Computed values

Formula  Space group  Case  Theory  Remark  Result
L12 Cu3Pd  #221  Ir_Cu defect, 1 out of 24  HSE12s  -  DOS within ~0.4 eV of EF 0.272 states/eV per atom
TaSr2O4  #139  neutral v_O defect (next to 2 Ta), 35-atom supercell  PBEsol  -  DOS within ~0.4 eV of EF 0.261 states/eV per atom
1T-palladium diselenide  -  -  r2SCAN+rVV10  -  DOS within ~0.4 eV of EF 0.373 states/eV per atom
GeSn3S5Te3  P3m1  on the lattice of ZrSn3S5Te3  LDA  -  DOS within ~0.4 eV of EF 0.350 states/eV per atom
Ta2W2S7Te  P3m1  -  rVV10  -  DOS within ~0.4 eV of EF 0.378 states/eV per atom
TiGe  Pnma  -  MGGAC  -  DOS within ~0.4 eV of EF 0.406 states/eV per atom
Fe4O5  Cmcm  -  r2SCAN  not the ground state  DOS within ~0.4 eV of EF 0.381 states/eV per atom; spin polarisation in the vicinity of the Fermi level -99.79 %; maximum atom-resolved spin moment 3.910 Bohr magnetons
Ge8SiC7  P3m1  +1.6% biaxial strain in the (0001) plane  rVV10  -  DOS within ~0.4 eV of EF 0.239 states/eV per atom
Al3Zn3Ta2  #47  neutral Zn_Al defect (site 2 of 3), 32-atom supercell  r2SCAN  -  DOS within ~0.4 eV of EF 0.265 states/eV per atom
W3NbS3Se5  #156  -  r2SCAN+D3(BJ)  -  DOS within ~0.4 eV of EF 0.244 states/eV per atom
L10 MnIr  -  -  HSE06  -  DOS within ~0.4 eV of EF 0.783 states/eV per atom; maximum atom-resolved spin moment 4.192 Bohr magnetons
Sn2AlIn2Mg  #72  -  HSE06  doubtful  DOS within ~0.4 eV of EF 0.279 states/eV per atom
GaB5P6  #156  -  N12  -  DOS within ~0.4 eV of EF 0.092 states/eV per atom
Sc4BBr3Cl2  #2  I_Br defect (site 1 of 2), 1 out of 9  PBEsol  -  DOS within ~0.4 eV of EF 0.393 states/eV per atom
Zr2CuPdAl2  C2/m  -  PBEsol  -  DOS within ~0.4 eV of EF 0.918 states/eV per atom; spin polarisation in the vicinity of the Fermi level 2.86 %; highest zone-center phonon frequency of the computed cell 433.3 cm⁻¹; maximum atom-resolved spin moment 0.319 Bohr magnetons
rutile vanadium dioxide  #136  Cd_V defect, 1 out of 8  LDA  -  DOS within ~0.4 eV of EF 0.479 states/eV per atom; spin polarisation in the vicinity of the Fermi level 54.26 %; net spin magnetization integrated over the cell 5.084 Bohr magnetons; maximum atom-resolved spin moment 1.414 Bohr magnetons
Zn6HfY5  #71  -  HSE06  -  DOS within ~0.4 eV of EF 0.609 states/eV per atom
MoTa3AsP3  #38  -  HISS  -  DOS within ~0.4 eV of EF 0.261 states/eV per atom
Ni2Cu5  C2/c  -  PBEsol  -  DOS within ~0.4 eV of EF 0.758 states/eV per atom
ordered Sn0.4375Ge0.5625  #8  neutral v_Ge defect (site 3 of 9), 48-atom supercell  PBEsol  -  DOS within ~0.4 eV of EF 0.187 states/eV per atom
Ni9Si2Sb  #123  Co_Ni defect (site 2 of 4), 11.1% Co doping  HISS  -  DOS within ~0.4 eV of EF 0.283 states/eV per atom
ordered CrTeBr0.5I0.5  -  Ti_Cr defect (next to 2 Br and 4 Te) in a sheet, 1 out of 12  optPBE-vdW  -  DOS within ~0.4 eV of EF 0.280 states/eV per atom; spin polarisation in the vicinity of the Fermi level 73.18 %; net spin magnetization integrated over the cell 34.23 Bohr magnetons; maximum atom-resolved spin moment 3.086 Bohr magnetons
SnMnCd  #129  -  PBEsol+SOC  not the ground state  DOS within ~0.4 eV of EF 0.715 states/eV per atom; maximum atom-resolved spin moment 3.381 Bohr magnetons; magnitude of the largest atomic orbital magnetic moment 0.014 Bohr magnetons
MoTiGe4  #12  Zr_Ti defect, 1 out of 6  r2SCAN  -  DOS within ~0.4 eV of EF 0.355 states/eV per atom
SrPdMnGe2  I-4m2  -  PBEsol  -  DOS within ~0.4 eV of EF 0.553 states/eV per atom; spin polarisation in the vicinity of the Fermi level 10.66 %; maximum atom-resolved spin moment 3.151 Bohr magnetons
HfRhAs  Pnma  -  r2SCAN  -  DOS within ~0.4 eV of EF 0.218 states/eV per atom
PtBi2Se  R-3m  neutral Bi vacancy, 28-atom cell  HSE06  -  DOS within ~0.4 eV of EF 0.405 states/eV per atom
Bi2GaBa7O2  #139  -  TASK  -  DOS within ~0.4 eV of EF 0.440 states/eV per atom
ordered Cr3Sn0.25Si0.75  #202  -  HSE06  -  DOS within ~0.4 eV of EF 0.451 states/eV per atom; mixing energy relative to Cr3Si and Cr3Sn in the Pm-3n structure 5.738 meV atom⁻¹
Cu3Mn4CeO12  #204  -  r2SCAN  -  DOS within ~0.4 eV of EF 0.341 states/eV per atom; spin polarisation in the vicinity of the Fermi level -29.69 %; maximum atom-resolved spin moment 3.131 Bohr magnetons
InSb-IV  Cmcm  -1.2% uniaxial strain along [100]  r2SCAN  doubtful: it relaxed to a cell whose proportions differ from the given one's by over 8%  DOS within ~0.4 eV of EF 0.371 states/eV per atom; strain energy per atom 1.141 meV atom⁻¹; longitudinal stress in uniaxial tension (+) or compression (−) -1.209 GPa
D019 GaFe3  -  Si_Fe defect, 1 out of 18  HISS  -  DOS within ~0.4 eV of EF 0.259 states/eV per atom; spin polarisation in the vicinity of the Fermi level -17.25 %; net spin magnetization integrated over the cell 48.82 Bohr magnetons; maximum atom-resolved spin moment 3.107 Bohr magnetons